Computed values

## Ir₂SrGe₂ in #139
GGA-PBEsol results
resistivity times mean free path, ρλ (along c): 14.83 10⁻¹⁶ Ω m²

## vanadium arsenide (110) surface in #63, As termination above 2 V
r²SCAN results
moment within spheres of topmost atoms (V): 1.65 μB

## Ir₂Tb₃Ge₃ in #63
r²SCAN results
states at Fermi level with spin-orbit coupling: 0.38 per eV per atom

## Sc3CuAl2 in P4/mmm
r²SCAN results
remark: without LO-TO splitting
top optical phonon: 292 cm-1

## wurtzite-derived Mg₂SbN₃, missing Sb atom (V_{Sb})
r2SCAN with HSE06 band edges results
zero phonon line (electron capture at charge +2): 1.87 eV
relaxation energy (electron capture at charge +2): 0.62 eV
mean phonon energy (electron capture at charge +2): 52 meV
lower bound on the Huang Rhys factor (electron capture at charge +2): 12.0
classical barrier to nonradiative capture (electron capture at charge +2): 0.62 eV
emission peak if radiative (electron capture at charge +2): 1.24 eV

## Al₄Ga₂N₅As in #8, C-on-N substitution (C_{N}) (site 2 of 5), site fraction 1/10
r²SCAN results
substitution energy: 2.2 eV

## DyLiSe₂ in #166
r²SCAN results
highest polar longitudinal frequency: 314 cm-1

## Hf₃S (170) surface in #63
r²SCAN results
work function: 3.8 eV

## InTlHo (131) surface in #65
r²SCAN results
surface energy: 0.8 J/m2

## barium cerium niobate in #12
r2SCAN+U results
energy above hull: 0.0 meV/atom
density: 6.27 g/cm³

## SnCoTeO₆ in #163
r2SCAN+U results
mean phonon frequency (Co): 168 cm-1
mean phonon frequency (Sn): 210 cm-1
mean phonon frequency (Te): 258 cm-1
mean phonon frequency (O): 476 cm-1

## SiBr₂Cl in #12, at a pressure of 2 GPa
HSE06+D3 results
lowest optical phonon at the zone centre (negative if imaginary): 25.60 cm⁻¹

## InPd₁₄Te in #123
r²SCAN results
mean Bader basin volume (Pd): 15.5 Å³
mean Bader basin volume (In): 14.3 Å³
mean Bader basin volume (Te): 17.7 Å³

## GaMn₄V₂Nb in #139, double counting: fixed, kelvin: 600
PBEsol+DMFT at 600 K with a fixed double counting results
magnetic ions' share of the states at the poorer edge of the gap by DMFT, taken as 0 if there is no gap or a wide band sets it: 0.00 %

## ZrY₂LaN₄ in #10
r²SCAN results
states at the Fermi level per eV per atom of its element (La 5d): 0.20
states at the Fermi level per eV per atom of its element (La 4f): 0.042
states at the Fermi level per eV per atom of its element (Y 4d): 0.23
states at the Fermi level per eV per atom of its element (Zr 4d): 0.34
states at the Fermi level per eV per atom of its element (N 2p): 0.059

## ZrAc₂Cs₂Se₆ in #12, Nb-on-Zr substitution (Nb_{Zr})
r2SCAN+rVV10 with HSE06 band edges results
emission width at 300 K (hole capture at charge 0): 0.32 eV

## Al₄Pt₃PdSr₂ in #115
r²SCAN results
elastic constant (C11): 142 GPa
elastic constant (C12): 70.0 GPa
elastic constant (C13): 89.8 GPa
elastic constant (C33): 135 GPa
elastic constant (C44): 38.0 GPa
elastic constant (C66): 11.5 GPa

## LuFe2B2 in I4/mmm
r2SCAN + SOC results
magnetic anisotropy constant: 3.78 MJ/m³
magnetic anisotropy energy: 0.65 meV per magnetic atom
magnetic anisotropy field: 13 T
magnetic hardness parameter: 3.07
bound on the energy product: 100 kJ/m³
spin magnetisation: 0.71 T

## cobalt monoboride in #62, free carriers (electrons)
r2SCAN + SOC results
remark: The undoped crystal's own electrons and holes change the coefficient by 10 μV/K or more up to 10²⁰ per cm³ at 300 K, up to 10²¹ at 600 K and up to 10²¹ at 900 K, and the second set's often at heavier doping and lower temperature too. Those values, of which some even have their sign reversed, hang on the overlap, and on giving electrons and holes the same relaxation time. r2SCAN can close a real gap. HSE06 gives these bands a gap of 0.11 eV
Seebeck coefficient at 900 K (doping 1e+18 per cm³): -26 μV/K
Seebeck coefficient at 900 K (doping 1e+19 per cm³): -27 μV/K
Seebeck coefficient at 900 K (doping 1e+20 per cm³): -32 μV/K
Seebeck coefficient at 900 K (doping 1e+21 per cm³): -73 μV/K

## KCu2P in I41/amd
r²SCAN results
electron mass (in the ab plane): 0.15 m_e
electron mass (along c): 5.4 m_e

## PtZrBa in #129
r²SCAN results
plasma frequency: 3.59 eV
rms Fermi velocity: 3.98 ×10⁵ m/s
resistivity times mean free path: 15.8 ×10⁻¹⁶ Ω m²
lowest plasma frequency: 2.86 eV
highest plasma frequency: 3.91 eV
resistivity times mean free path along best axis: 13.5 ×10⁻¹⁶ Ω m²

## Ti₂VSiC₄ in #156, [11-20] axis strained uniaxially by -0.5%
DFT-LDA results
density of states within about 0.2 eV of the Fermi level: 0.372 states/eV per atom

## CuNi₂Hf₂ in #127
r²SCAN results
quadrupole coupling size (Ni): 25.9 MHz
highest NQR line (Ni): 13.0 MHz
field gradient Vzz (Cu): 3.59 ×10²¹ V/m²
field gradient's asymmetry (Cu): 0.00
quadrupole coupling size (Cu): 19.1 MHz
highest NQR line (Cu): 9.56 MHz

## Ge₄Se₃S in #2, S on the Se site (S_{Se}), 2i site at (0.3, 0.81, 0.85), under the growth conditions most favorable for the defect
r2SCAN+rVV10 with HSE06 band edges results
formation energy with Fermi level in mid gap: 0.00 eV